According to GFN1-xTB (tight binding), Cu₂ClI (P3m1) has a unit cell volume of 101.3 Å³, a number of atoms in the cell of 4 and a volume per atom of 25.33 Å³.